Q: What does r2SCAN give for SrMg3In [P2_1/m]?
A: The resistivity–mean free path product along the worst axis is 30.5 ×10⁻¹⁶ Ω m².

Q: What does r²SCAN with HSE06 band edges give for a V_{As} center in PbAs2O6 [P-31m]?
A: The zero-phonon line energy E_ZPL for capture of an electron by the defect with charge -4 is 1.80 eV, the dFC (electron capture, initial charge state -4) is 1.23 eV, the mean phonon energy ħω for electron capture at q = -4 is 52 meV and the classical ΔEb for nonradiative electron capture at charge -4 is 0.07 eV.

Task: estimate the r²SCAN+rVV10 result for P21212 Pd7Se4(110) on Pmmn Ag3Sn(100).
Answer: ideal work of separation 1.94 J m-2 and shortest nearest-neighbor distance across the interface 2.62 Å

Task: estimate the optB86b-vdW result for the (0001) surface of Mg6Ir2Ag [P-3m1] (8.5 Å film).
Answer: work function φ 3.41 eV

Task: estimate the LDA result for Li2SiN2 [I4/mmm].
Answer: lowest zone-centre optic mode frequency (negative when imaginary) 213.3 cm-1

Task: estimate the r2SCAN result for YScMg6 [P4/mmm].
Answer: electric field gradient Vzz at Y 0.44 ×10²¹ V/m², yttrium electric field gradient (EFG) asymmetry parameter 0.00, electric field gradient Vzz at Sc -0.72 ×10²¹ V/m², scandium electric field gradient (EFG) asymmetry parameter 0.00, absolute value of eQV_zz/h at the scandium nucleus 3.83 MHz and highest zero-field quadrupole resonance frequency of the Sc nuclei 0.822 MHz

Q: What does r2SCAN give for BaGe4O9 [P-6c2]?
A: The enthalpy of formation is -2.08 eV per atom.

Q: What does r²SCAN+rVV10 give for BaIBr [Pnma] (T = 300 K)?
A: The third- to second-order force ratio F3/F2 in percent at classical thermal displacements is 22, the percentage contribution of four-phonon processes to the scattering of heat-carrying phonons is 12 and the percentage of lattice thermal conductivity from wave-like tunnelling is 11.

Task: estimate the HSE06 result for tolovkite (IrSbS) [P2_13].
Answer: calculated bandgap 2.21 eV

Task: estimate the r2SCAN result for Ni3In2Ge [P6/mmm] (fixed Ni3In2Sn cell).
Answer: density of states N(E) averaged over approximately EF ± 0.2 eV 0.466 states/eV per atom, spin polarisation near the Fermi level -4.39 % and highest spin moment of any atom 0.231 μB

Task: estimate the r2SCAN result for Zr4Pd18Cd2C [I4mm] (spin-unpolarized).
Answer: density 10.69 g/cm3, cohesive energy (E_coh) 4.86 eV per atom and density of states at the Fermi level 0.135 per eV per atom

Q: What does r2SCAN give for the (1 0 0) surface of RbCuO2 [Cmcm] (outermost layer RbCuO2, subsurface RbCuO2)?
A: The occupied surface-state energy relative to the VBM is 0.52 eV and the half the trace of the surface stress tensor (tensile positive) is -0.1 N/m.

Task: estimate the r²SCAN+rVV10 shifted to the HSE06 gap result for HgHI [C2].
Answer: refractive index n (λ → ∞) 2.34, high-frequency relative permittivity 5.46, n at 589 nm 2.59, zero-frequency electronic birefringence Δn(0) 0.369, birefringence Δn at 589 nm 0.582 and νd 5.5

Task: estimate the r2SCAN result for Ba2Si5N8 [Pmn2_1] (remark: signs depend on the cell's orientation).
Answer: d15 coefficient 1.7 pC/N, d24 coefficient 0.6 pC/N, d31 coefficient 0.5 pC/N, d32 coefficient 0.6 pC/N and d33 coefficient -1.0 pC/N

Q: What does HSE06 give for CrF3·9H2O [R3]?
A: The highest Cr on-site moment magnitude within atom-centered spheres is 2.45 μB.

Task: estimate the r2SCAN result for Mg5Zn4O9 [C2/m].
Answer: shear elastic modulus 104 GPa and Young modulus 261 GPa

Task: estimate the r²SCAN with spin–orbit coupling result for C14H14Sn [P-1].
Answer: energy separation of the spin-split valence bands 0.00 meV, valence-band spin-splitting coefficient α 0.00 eV Å, magnitude of the conduction-band spin splitting 0.00 meV and spin-splitting parameter α of the conduction band 0.00 eV Å

Task: estimate the HSE06, of the electrons alone, at long wavelengths result for CaMoO4 [C2/m].
Answer: linear birefringence 0.020 and refr. index 1.674
In the lab, CaMoO4 (powellite, I41/a) shows a size of the birefringence of 0.011 (at 589 nm). In the lab, CaMoO4 (powellite, tetragonal, I41/a) shows a refractive index of 1.974 (at 589 nm).

Q: What does r2SCAN give for Sc3Pd2In3 [P-62m]?
A: The enthalpy of formation is -0.76 eV per atom.

Task: estimate the r2SCAN result for Ag15InSn4 [P4/mmm].
Answer: closest Ag–Ag contact distance 2.96 Å, Ag–In nearest-neighbor distance 2.96 Å and Ag–Sn nearest-neighbor distance 2.98 Å

Q: What does optB88-vdW give for UO [Fm-3m]?
A: The enthalpy of formation is -2.52 eV per atom.

Task: estimate the r²SCAN with spin–orbit coupling result for negative charge carriers (e⁻) in As2Te2S [P-1] (remark: The undoped crystal's own electrons and holes change the coefficient by 10 μV/K or more up to 10¹⁸ per cm³ at 600 K and up to 10¹⁹ at 900 K, and the second set's often at heavier doping and lower temperature too. Those values hang on the gap, and on giving electrons and holes the same relaxation time. r2SCAN usually makes a gap too narrow. HSE06 gives these bands a gap of 0.74 eV).
Answer: S at carrier concentration 1e+18 cm⁻³ and T = 300 K -461 μV/K, S at carrier concentration 1e+19 cm⁻³ and T = 300 K -270 μV/K, S at carrier concentration 1e+20 cm⁻³ and T = 300 K -119 μV/K and S at carrier concentration 1e+21 cm⁻³ and T = 300 K -26 μV/K

Task: estimate the r2SCAN result for Ca2AuSi3 [Fmmm].
Answer: Re εr at 633 nm wavelength 16 and dielectric loss factor ε″ at 633 nm wavelength 11

Task: estimate the HSE06 result for ZrAl2Mn3 [P4/mmm].
Answer: lowest zone-centre optic mode frequency (negative when imaginary) 124.0 cm-1

Task: estimate the r²SCAN+rVV10 result for Cs6HfS4 [P6_3mc].
Answer: number of interstitial electrons per formula unit 0.20

Q: What does r²SCAN+U give for Na2Co5Mo4O16Cl4 [P-1]?
A: The hole effective mass at 3° from [1−10] is 3.2 m_e, the hole effective mass at 25° from [110] is 3.5 m_e and the m* of holes at 5° from the c-axis is 5.5 m_e.

Q: What does r2SCAN give for Sr2Zn3GaGe4 [P-4m2]?
A: The resistivity–mean free path product along the worst axis is 332 ×10⁻¹⁶ Ω m².

Task: estimate the r²SCAN+rVV10 with HSE06 band edges result for TiN(001) on SiO2(001) (α-cristobalite structure).
Answer: Schottky barrier to the conduction band 2.23 eV

Task: estimate the r²SCAN+U result for Zn2NiSeO6 [R3].
Answer: maximum local moment m_max 1.68 μB, μ0M 0.00 T and energetic preference for ferromagnetism over the lowest-lying alternative ordering -1 meV per magnetic atom

Task: estimate the r2SCAN result for V3WRu2 [P4/mmm].
Answer: μ0M 0.094 T and Fermi-level spin polarization 54 %

Q: What does r²SCAN+rVV10 give for TlCuPuSeS2 [P21/m]?
A: The Fermi-level DOS including spin-orbit effects is 0.46 per eV per atom.

Task: estimate the r2SCAN result for HfZrPd4Ga2 [P-6m2].
Answer: electric field gradient Vzz at Hf -15.1 ×10²¹ V/m², hafnium electric field gradient (EFG) asymmetry parameter 0.00, absolute value of eQV_zz/h at the hafnium nucleus 1233 MHz, highest zero-field quadrupole resonance frequency of the Hf nuclei 264 MHz, electric field gradient Vzz at Zr -6.19 ×10²¹ V/m² and zirconium electric field gradient (EFG) asymmetry parameter 0.00